DFT results

| formula | symmetry | method | volume of the conventional unit cell (36 atoms) [Å³] |
|---|---|---|---|
| monoclinic K2Sn2Se5 | C2/c | SCAN | 1093 |